At the r²SCAN+rVV10 level, AlTe (Fmm2) shows a theoretical least direct gap with spin-orbit coupling of 2.20 eV.

According to r2SCAN, monoclinic YSnF<sub>7</sub> (P2<sub>1</sub>) has a theoretical least direct gap with spin-orbit coupling of 6.06 eV.